Simulation summary

compound & symmetry & functional & result \\
\hline
ZrPt2S5Se & P3m1 & HSE06+D3(BJ) & conventional cell volume 169.9 Å³; number of formula units Z 1 \\
Y2VCrO6 & P4/mmm & PBE & conventional cell volume (10 atoms) 112.2 Å³ \\
Nb2WAl3 & R-3m & r2SCAN+SOC & conventional cell volume (hexagonal axes, Z = 3) 291.6 Å³ \\
La2CuSbS5 & Ima2 & r2SCAN+rVV10 & conventional cell volume (Z = 4) 766.4 Å³; volume per atom 21.29 Å³ \\
LiH3N3C3S3Cl & R3m & LDA & conventional cell volume (hexagonal axes, Z = 3) 625.1 Å³ \\
In6CrO12 & R-3 & r²SCAN & conventional cell volume (hexagonal axes) 679.4 Å³; number of atoms in the cell 57 \\
Ba2Ag2CSe & P-6m2 & PBEsol & conventional cell volume 146.1 Å³; number of atoms in the cell 6; volume per atom 24.35 Å³ \\
V9MoW & Cm & r²SCAN & conventional cell volume 302.2 Å³; number of atoms in the cell 22; volume per atom 13.74 Å³ \\
LaAg4 & I4/mmm & r²SCAN & conventional cell volume (Z = 2) 218.7 Å³ \\
Na2ZrSeO6 & R-3 & MACE-MPA-0 (machine-learned potential) & conventional cell volume (hexagonal axes, Z = 3) 349.4 Å³ \\
Nb6AsPS12 & Pm & r²SCAN & conventional cell volume 372.5 Å³; number of atoms in the cell 20; volume per atom 18.62 Å³ \\
fluorite IrO2 & - & PBE & conventional cell volume (12 atoms) 121.0 Å³ \\